DFT results

With hybrid DFT (HSE06), we obtain for NiSb2 (Fm-3m) a unit-cell volume (12 atoms) of 254.7 Å³ and a volume per atom of 21.22 Å³.
Calculations on rocksalt RbI with PBE+D3(BJ) yield a unit-cell volume (Z = 4) of 393.1 Å³ and a volume per atom of 49.13 Å³.
Calculations on Ru2SnPb3 (Fmm2) with hybrid DFT (HSE06) yield a unit-cell volume (24 atoms) of 500.2 Å³.
With AM05, we obtain for ordered NaBr0.5Cl0.5 (Cmmm) a unit-cell volume (16 atoms) of 560.9 Å³ and a volume per atom of 35.06 Å³.
With DFT (PBE), we obtain for RbSrLaTeO6 (F-43m) (remark: doubtful) a unit-cell volume (40 atoms) of 644.8 Å³ and a volume per atom of 16.12 Å³.
With r2SCAN+rVV10, we obtain for RaSrPo2 (R-3m) a unit-cell volume (hexagonal axes, 12 atoms) of 532.3 Å³.
Calculations on CuSeS (Pca21) with PET-OMAD-S (machine-learned potential) yield a unit-cell volume (12 atoms) of 202.6 Å³.
With DFT (LDA), we obtain for CdAg (P-6m2) a unit-cell volume of 34.91 Å³ and a number of atoms in the cell of 2.